Ca<sub>4</sub>N<sub>2</sub>Te [Cmcm] by r²SCAN -> K/μ 1.73, longitudinal wave speed c<sub>L</sub> 5.52 km/s, v<sub>t</sub> 3.15 km/s, average acoustic velocity 3.51 km/s, Θ<sub>D</sub> 377 K, κ<sub>L</sub>,min 0.86 W/(m K)
ZrNb<sub>3</sub>In<sub>2</sub>C<sub>2</sub> [P3m1] by r²SCAN (remark: metallic, and in good metals electrons carry most of the heat) -> K/μ 1.60, longitudinal wave speed c<sub>L</sub> 6.08 km/s, v<sub>t</sub> 3.55 km/s, average acoustic velocity 3.94 km/s, Θ<sub>D</sub> 462 K, κ<sub>L</sub>,min 1.1 W/(m K)
SrPt2InSi [P4/nmm] by r²SCAN (remark: metallic, and in good metals electrons carry most of the heat) -> K/μ 3.89, longitudinal wave speed c<sub>L</sub> 3.83 km/s, v<sub>t</sub> 1.68 km/s, average acoustic velocity 1.89 km/s, Θ<sub>D</sub> 206 K, κ<sub>L</sub>,min 0.53 W/(m K)
chalcopyrite zinc germanium nitride by r²SCAN -> K/μ 1.82, longitudinal wave speed c<sub>L</sub> 7.30 km/s, v<sub>t</sub> 4.11 km/s, average acoustic velocity 4.58 km/s, Θ<sub>D</sub> 607 K, κ<sub>L</sub>,min 1.7 W/(m K)
Ba<sub>2</sub>PtAuIn<sub>4</sub> [Amm2] by r²SCAN (remark: metallic, and in good metals electrons carry most of the heat) -> K/μ 2.25, longitudinal wave speed c<sub>L</sub> 3.00 km/s, v<sub>t</sub> 1.59 km/s, average acoustic velocity 1.77 km/s, Θ<sub>D</sub> 174 K, κ<sub>L</sub>,min 0.37 W/(m K)
Hf<sub>3</sub>ZnC<sub>2</sub> [P6<sub>3</sub>/mmc] by r²SCAN (remark: metallic, and in good metals electrons carry most of the heat) -> K/μ 1.49, longitudinal wave speed c<sub>L</sub> 5.05 km/s, v<sub>t</sub> 3.00 km/s, average acoustic velocity 3.33 km/s, Θ<sub>D</sub> 401 K, κ<sub>L</sub>,min 1.0 W/(m K)
BaRh3Cu2 [P6/mmm] by r²SCAN (remark: metallic, and in good metals electrons carry most of the heat) -> K/μ 2.51, longitudinal wave speed c<sub>L</sub> 4.58 km/s, v<sub>t</sub> 2.34 km/s, average acoustic velocity 2.62 km/s, Θ<sub>D</sub> 301 K, κ<sub>L</sub>,min 0.77 W/(m K)
SrCaZr2O6 [Cmmm] by r²SCAN -> K/μ 1.64, longitudinal wave speed c<sub>L</sub> 7.62 km/s, v<sub>t</sub> 4.42 km/s, average acoustic velocity 4.90 km/s, Θ<sub>D</sub> 612 K, κ<sub>L</sub>,min 1.6 W/(m K)
ScHf<sub>2</sub>Ru<sub>3</sub> [P4/mmm] by r²SCAN (remark: metallic, and in good metals electrons carry most of the heat) -> K/μ 1.98, longitudinal wave speed c<sub>L</sub> 5.21 km/s, v<sub>t</sub> 2.86 km/s, average acoustic velocity 3.19 km/s, Θ<sub>D</sub> 372 K, κ<sub>L</sub>,min 0.93 W/(m K)
C20H18N4NiO6 [P-1] by r²SCAN+rVV10 -> K/μ 2.10, longitudinal wave speed c<sub>L</sub> 4.72 km/s, v<sub>t</sub> 2.55 km/s, average acoustic velocity 2.84 km/s, Θ<sub>D</sub> 409 K, κ<sub>L</sub>,min 1.3 W/(m K)
pyrite-type MgSe<sub>2</sub> by r²SCAN -> K/μ 1.63, longitudinal wave speed c<sub>L</sub> 4.73 km/s, v<sub>t</sub> 2.74 km/s, average acoustic velocity 3.05 km/s, Θ<sub>D</sub> 321 K, κ<sub>L</sub>,min 0.71 W/(m K)
Y<sub>5</sub>TaN<sub>6</sub> [C2/m] by r²SCAN (remark: metallic, and in good metals electrons carry most of the heat) -> K/μ 1.36, longitudinal wave speed c<sub>L</sub> 7.30 km/s, v<sub>t</sub> 4.45 km/s, average acoustic velocity 4.91 km/s, Θ<sub>D</sub> 612 K, κ<sub>L</sub>,min 1.6 W/(m K)
Cu<sub>2</sub>HgSiSe<sub>2</sub>S<sub>2</sub> [C2] by r²SCAN -> K/μ 2.62, longitudinal wave speed c<sub>L</sub> 4.37 km/s, v<sub>t</sub> 2.20 km/s, average acoustic velocity 2.46 km/s, Θ<sub>D</sub> 267 K, κ<sub>L</sub>,min 0.64 W/(m K)
C<sub>18</sub>H<sub>42</sub>N<sub>4</sub>O<sub>4</sub> [P-1] by r²SCAN+rVV10 -> K/μ 2.44, longitudinal wave speed c<sub>L</sub> 4.74 km/s, v<sub>t</sub> 2.44 km/s, average acoustic velocity 2.73 km/s, Θ<sub>D</sub> 417 K, κ<sub>L</sub>,min 1.4 W/(m K)
ordered TiIn<sub>0.8</sub>Ga<sub>0.2</sub> [P4/mmm] by r²SCAN (remark: metallic, and in good metals electrons carry most of the heat) -> K/μ 1.64, longitudinal wave speed c<sub>L</sub> 5.14 km/s, v<sub>t</sub> 2.98 km/s, average acoustic velocity 3.31 km/s, Θ<sub>D</sub> 373 K, κ<sub>L</sub>,min 0.89 W/(m K)
LiGaGeO<sub>4</sub> [R-3] by r²SCAN -> K/μ 2.34, longitudinal wave speed c<sub>L</sub> 5.64 km/s, v<sub>t</sub> 2.94 km/s, average acoustic velocity 3.29 km/s, Θ<sub>D</sub> 423 K, κ<sub>L</sub>,min 1.2 W/(m K)
K<sub>2</sub>Mg(H<sub>2</sub>P<sub>2</sub>O<sub>7</sub>)<sub>2</sub>·2H<sub>2</sub>O [P-1] by r²SCAN -> K/μ 1.79, longitudinal wave speed c<sub>L</sub> 4.33 km/s, v<sub>t</sub> 2.45 km/s, average acoustic velocity 2.73 km/s, Θ<sub>D</sub> 359 K, κ<sub>L</sub>,min 1.0 W/(m K)
CuAlTeSe [Cc] by r²SCAN -> K/μ 2.15, longitudinal wave speed c<sub>L</sub> 4.49 km/s, v<sub>t</sub> 2.41 km/s, average acoustic velocity 2.69 km/s, Θ<sub>D</sub> 276 K, κ<sub>L</sub>,min 0.62 W/(m K)
RhSi<sub>4</sub> [P3<sub>1</sub>21] by r²SCAN (remark: metallic, and in good metals electrons carry most of the heat) -> K/μ 2.05, longitudinal wave speed c<sub>L</sub> 7.00 km/s, v<sub>t</sub> 3.80 km/s, average acoustic velocity 4.24 km/s, Θ<sub>D</sub> 510 K, κ<sub>L</sub>,min 1.3 W/(m K)
Mg<sub>2</sub>Rh<sub>2</sub>Ga [P4/mbm] by r²SCAN (remark: metallic, and in good metals electrons carry most of the heat) -> K/μ 2.26, longitudinal wave speed c<sub>L</sub> 5.32 km/s, v<sub>t</sub> 2.81 km/s, average acoustic velocity 3.14 km/s, Θ<sub>D</sub> 368 K, κ<sub>L</sub>,min 0.94 W/(m K)
La<sub>3</sub>AuSnSe<sub>7</sub> [P6<sub>3</sub>] by r²SCAN+rVV10 -> K/μ 1.98, longitudinal wave speed c<sub>L</sub> 3.77 km/s, v<sub>t</sub> 2.07 km/s, average acoustic velocity 2.31 km/s, Θ<sub>D</sub> 230 K, κ<sub>L</sub>,min 0.50 W/(m K)
NaCrP<sub>2</sub>S<sub>6</sub> [P2<sub>1</sub>/c] by r²SCAN -> K/μ 1.82, longitudinal wave speed c<sub>L</sub> 3.53 km/s, v<sub>t</sub> 1.99 km/s, average acoustic velocity 2.21 km/s, Θ<sub>D</sub> 232 K, κ<sub>L</sub>,min 0.52 W/(m K)
Y4Pd2InGe4 [C2/m] by r²SCAN (remark: metallic, and in good metals electrons carry most of the heat) -> K/μ 1.73, longitudinal wave speed c<sub>L</sub> 4.89 km/s, v<sub>t</sub> 2.79 km/s, average acoustic velocity 3.10 km/s, Θ<sub>D</sub> 336 K, κ<sub>L</sub>,min 0.77 W/(m K)
AgCu(SeO<sub>4</sub>)<sub>2</sub> [P-1] by r²SCAN -> K/μ 1.84, longitudinal wave speed c<sub>L</sub> 4.17 km/s, v<sub>t</sub> 2.34 km/s, average acoustic velocity 2.60 km/s, Θ<sub>D</sub> 327 K, κ<sub>L</sub>,min 0.88 W/(m K)
BaPdSi4 [C2/m] by r²SCAN (remark: metallic, and in good metals electrons carry most of the heat) -> K/μ 1.35, longitudinal wave speed c<sub>L</sub> 5.18 km/s, v<sub>t</sub> 3.17 km/s, average acoustic velocity 3.50 km/s, Θ<sub>D</sub> 380 K, κ<sub>L</sub>,min 0.86 W/(m K)
Ti<sub>2</sub>MnAg [P4/mmm] by r²SCAN (remark: metallic, and in good metals electrons carry most of the heat) -> K/μ 3.00, longitudinal wave speed c<sub>L</sub> 5.34 km/s, v<sub>t</sub> 2.57 km/s, average acoustic velocity 2.88 km/s, Θ<sub>D</sub> 347 K, κ<sub>L</sub>,min 0.95 W/(m K)
Rb<sub>3</sub>BAs<sub>2</sub> [C2/c] by r²SCAN+rVV10 -> K/μ 2.20, longitudinal wave speed c<sub>L</sub> 2.94 km/s, v<sub>t</sub> 1.57 km/s, average acoustic velocity 1.75 km/s, Θ<sub>D</sub> 161 K, κ<sub>L</sub>,min 0.32 W/(m K)
MnAmOTe<sub>2</sub> [C2/m] by r²SCAN (remark: metallic, and in good metals electrons carry most of the heat) -> K/μ 2.46, longitudinal wave speed c<sub>L</sub> 3.25 km/s, v<sub>t</sub> 1.67 km/s, average acoustic velocity 1.87 km/s, Θ<sub>D</sub> 198 K, κ<sub>L</sub>,min 0.46 W/(m K)
Ca<sub>5</sub>Al<sub>4</sub> [C2/m] by r²SCAN (remark: metallic, and in good metals electrons carry most of the heat) -> K/μ 1.68, longitudinal wave speed c<sub>L</sub> 5.59 km/s, v<sub>t</sub> 3.22 km/s, average acoustic velocity 3.58 km/s, Θ<sub>D</sub> 345 K, κ<sub>L</sub>,min 0.70 W/(m K)
Ca<sub>3</sub>Au<sub>4</sub>Sn [R-3m] by r²SCAN (remark: metallic, and in good metals electrons carry most of the heat) -> K/μ 3.78, longitudinal wave speed c<sub>L</sub> 2.97 km/s, v<sub>t</sub> 1.31 km/s, average acoustic velocity 1.48 km/s, Θ<sub>D</sub> 156 K, κ<sub>L</sub>,min 0.39 W/(m K)
GdPd2Ge2 [I4/mmm] by r²SCAN (remark: metallic, and in good metals electrons carry most of the heat) -> K/μ 2.97, longitudinal wave speed c<sub>L</sub> 4.35 km/s, v<sub>t</sub> 2.10 km/s, average acoustic velocity 2.36 km/s, Θ<sub>D</sub> 266 K, κ<sub>L</sub>,min 0.68 W/(m K)
Sr<sub>2</sub>Ga<sub>2</sub>O<sub>5</sub> [Pbca] by r²SCAN -> K/μ 1.79, longitudinal wave speed c<sub>L</sub> 5.25 km/s, v<sub>t</sub> 2.97 km/s, average acoustic velocity 3.30 km/s, Θ<sub>D</sub> 405 K, κ<sub>L</sub>,min 1.1 W/(m K)